First-principles data

r2SCAN meta-GGA predicts that AgBC4N4 [P-43m] (-2% uniaxial strain along [001]) has an ε<sub>s</sub> of 3.1.

DFT (PBEsol) predicts that MgLi<sub>2</sub>SiS<sub>4</sub> [I-42m] has an ε<sub>s</sub> of 6.8.

r²SCAN and r²SCAN+rVV10 predicts that strontium bismuth tantalate (SrBi<sub>2</sub>Ta<sub>2</sub>O<sub>9</sub>) [Cmc2<sub>1</sub>] has an ε<sub>s</sub> of 34.3. Measurements on it find a static permittivity of 180 (ceramic).

r2SCAN meta-GGA predicts that BeZnGe<sub>2</sub>As<sub>4</sub> [I-4] has an ε<sub>s</sub> of 13.5.

r2SCAN meta-GGA predicts that Hg2WO4 [C2/c] has an ε<sub>s</sub> of 16.0.

r2SCAN meta-GGA predicts that In<sub>5</sub>S<sub>5</sub>Cl [P2<sub>1</sub>/m] has an ε<sub>s</sub> of 26.9.

r2SCAN meta-GGA predicts that Na<sub>3</sub>BiO<sub>4</sub> [P2/c] has an ε<sub>s</sub> of 10.8.

r2SCAN meta-GGA gives MgZrRhAl [F-43m] an ε<sub>s</sub> of 39.0.

N12 gives Cs<sub>6</sub>OTe<sub>2</sub> [Fm-3m] an ε<sub>s</sub> of 12.7.

r2SCAN meta-GGA predicts that Li<sub>4</sub>RuH<sub>6</sub> [R-3c] has an ε<sub>s</sub> of 13.5.

r²SCAN+D3(BJ) gives lutetium pyrogermanate (Lu<sub>2</sub>Ge<sub>2</sub>O<sub>7</sub>) [C2/m] an ε<sub>s</sub> of 14.4.

r²SCANh predicts that MgSiAsP [I2<sub>1</sub>2<sub>1</sub>2<sub>1</sub>] has an ε<sub>s</sub> of 10.0.

r²SCAN and HSE06 predicts that GdMoO4F [P21/c] has an ε<sub>s</sub> of 10.2.